Calculated properties

r²SCAN+U predicts that MnSc2O4 [Fd-3m] has a S_vib at 50 K of 4.2 J/(mol K), a S_vib at 100 K of 22.4 J/(mol K), a S_vib at 200 K of 74.2 J/(mol K), a S_vib at 298 K of 122.5 J/(mol K), a S_vib at 600 K of 228.9 J/(mol K) and a S_vib at 1000 K of 314.3 J/(mol K). r2SCAN gives Hf2Ag [I4/mmm] a S_vib at 50 K of 18.0 J/(mol K), a S_vib at 100 K of 51.9 J/(mol K), a S_vib at 200 K of 97.8 J/(mol K), a S_vib at 298 K of 126.3 J/(mol K), a S_vib at 600 K of 177.9 J/(mol K) and a S_vib at 1000 K of 216.0 J/(mol K). r2SCAN gives orthorhombic GdAlO3 a S_vib at 50 K of 5.0 J/(mol K), a S_vib at 100 K of 19.0 J/(mol K), a S_vib at 200 K of 53.0 J/(mol K), a S_vib at 298 K of 85.5 J/(mol K), a S_vib at 600 K of 158.5 J/(mol K) and a S_vib at 1000 K of 219.0 J/(mol K). r²SCAN+U gives ZnGaCrO4 [Imma] a S_vib at 50 K of 4.2 J/(mol K), a S_vib at 100 K of 21.7 J/(mol K), a S_vib at 200 K of 68.6 J/(mol K), a S_vib at 298 K of 114.1 J/(mol K), a S_vib at 600 K of 217.0 J/(mol K) and a S_vib at 1000 K of 301.7 J/(mol K). r²SCAN+rVV10 gives ordered Ba1.5Sr1.5BiN [P63/mmc] a S_vib at 50 K of 44.5 J/(mol K), a S_vib at 100 K of 99.5 J/(mol K), a S_vib at 200 K of 171.5 J/(mol K), a S_vib at 298 K of 217.5 J/(mol K), a S_vib at 600 K of 302.5 J/(mol K) and a S_vib at 1000 K of 365.5 J/(mol K). r2SCAN predicts that Nb4O5 [P42/nmc] has a S_vib at 50 K of 4.5 J/(mol K), a S_vib at 100 K of 27.0 J/(mol K), a S_vib at 200 K of 93.6 J/(mol K), a S_vib at 298 K of 154.8 J/(mol K), a S_vib at 600 K of 290.7 J/(mol K) and a S_vib at 1000 K of 400.5 J/(mol K). r²SCAN+rVV10 predicts that ordered W0.75Mo0.25Te0.5Se1.5 [P-6m2] has a S_vib at 50 K of 9.0 J/(mol K), a S_vib at 100 K of 30.3 J/(mol K), a S_vib at 200 K of 68.4 J/(mol K), a S_vib at 298 K of 95.4 J/(mol K), a S_vib at 600 K of 145.8 J/(mol K) and a S_vib at 1000 K of 183.6 J/(mol K). r²SCAN+U predicts that Ba2FeTaO6 [Fm-3m] has a S_vib at 50 K of 15 J/(mol K), a S_vib at 100 K of 61 J/(mol K), a S_vib at 200 K of 154 J/(mol K), a S_vib at 298 K of 230 J/(mol K), a S_vib at 600 K of 386 J/(mol K) and a S_vib at 1000 K of 509 J/(mol K).